Computed values

We ran LDA on Cd3Sn (Pm-3m, No. 221) and found that its cell volume V (Z = 1) is 87.78 Å³ and its volume per atom is 21.94 Å³.
We ran SevenNet-0 (machine-learned potential) on LiSrCuCl3F3 (P1, No. 1) (remark: not the ground state) and found that its conventional cell volume (9 atoms) is 159.3 Å³.
We ran r2SCAN+rVV10 on W2SnSeS4Te (Cm, No. 8) and found that its conventional cell volume is 397.2 Å³, its number of atoms in the cell is 18 and its volume per atom is 22.07 Å³.
We ran HSE06 on Sr3Y4O9 (R3, No. 146) and found that its volume of the conventional unit cell (hexagonal axes, 48 atoms) is 770.1 Å³.
When CsGeI2Br (Pmmm, No. 47) is calculated with PBEsol, the cell volume is 187.3 Å³ and the number of atoms in the cell is 5.
We ran PBEsol on Li6NAs (P-6m2, No. 187) and found that its volume of the unit cell is 97.90 Å³ and its number of formula units Z is 1.
We ran r²SCAN on BaPt2Zn4 (P42/mnm, No. 136) and found that its volume of the conventional unit cell (Z = 2) is 258.9 Å³.
When TiGe2O6 (C2, No. 5) is calculated with PBE, the conventional cell volume is 580.7 Å³, the number of formula units Z is 4 and the volume per atom is 16.13 Å³.
We ran PBE on W2IrPt (Pmm2, No. 25) and found that its cell volume V (Z = 1) is 61.32 Å³.
We ran r2SCAN-L on MgHf2In (Fm-3m, No. 225) and found that its conventional cell volume is 336.6 Å³ and its number of formula units Z is 4.
We ran r²SCAN on Sr2Ir3Ga (R-3m, No. 166) and found that its unit cell volume (hexagonal axes) is 344.3 Å³ and its number of formula units Z is 3.
When Sb2Te2S (P-3m1, No. 164) is calculated with r2SCAN+D4, the unit-cell volume (5 atoms) is 152.2 Å³.
When Gd3InN (Pm-3m, No. 221) is calculated with PET-OMat-S (machine-learned potential), the unit cell volume (Z = 1) is 116.8 Å³.
We ran r²SCAN on corundum-type gallium(III) oxide and found that its volume of the unit cell (hexagonal axes, Z = 6) is 289.2 Å³.
When calcium acetylide (Pa-3, No. 205) is calculated with PBE, the cell volume V (12 atoms) is 200.5 Å³.
When VIrCoGe (P4mm) is calculated with HSE06, the unit cell volume is 51.94 Å³ and the number of atoms in the cell is 4.